DFT results

At the DFT (r2SCAN) level, the Ir 4f level in IrPtSr2O6 (space group C2/m) (reference: iridium, in space group 225) shows an initial-state CLS of 1.77 eV.

At the DFT (r2SCAN) level, the La 3d level in AlLa3S6 (space group Cmc21) (reference: fcc lanthanum, in space group 225) shows an initial-state CLS of -1.62 eV.

According to DFT (r2SCAN), the La 3d level in PtLa (space group Cmcm) (reference: fcc lanthanum, in space group 225) has an initial-state CLS of -0.33 eV.